Simulation summary

| formula | symmetry | case | theory | work function [eV] |
|---|---|---|---|---|
| LiThSb2 | Pbcm | (110) surface | r²SCAN+rVV10 | 4.24 |